Calculated properties

* tetragonal Ni12IrPt3 (P4/mmm): r2SCAN + spin-orbit coupling spin-only magnetisation 0.75 T
* tetragonal VCr4Mn5 (P4/mmm): r2SCAN + spin-orbit coupling spin-only magnetisation 0.26 T
* orthorhombic Co5Ni6Rh (Cmmm): r2SCAN + spin-orbit coupling spin-only magnetisation 1.34 T
* Fe6Ni5Pt (Cmmm): r2SCAN + spin-orbit coupling spin-only magnetisation 1.75 T
* tetragonal CrNiPd2 (P4/mmm): r2SCAN + spin-orbit coupling spin-only magnetisation 0.15 T